First-principles data

r2SCAN gives tetragonal V2YLuO8 [I-4m2, #119] a mean atomic volume of 13.0 Å³/atom. r2SCAN predicts that rhombohedral GaCu3Y4 [R-3m, #166] has a mean atomic volume of 21.3 Å³/atom.